First-principles data

Within HSE, KBaHgSb [P42/mmc] is found to have a calculated VBM–CBM gap of 0.9 eV. hexagonal Ca3Au5 [P-62m, No. 189] was studied in r²SCAN, where its calculated VBM–CBM gap equals 0.0 eV. Within LDA, LiLa2NbO6 [P21/c] (+1% biaxial strain in the (001) plane) is found to have a calculated VBM–CBM gap of 3.3 eV. Within HSE, tetragonal ordered K0.5Na0.5SrTiTaN4 [P4/nmm, No. 129] is found to have a calculated VBM–CBM gap of 1.3 eV.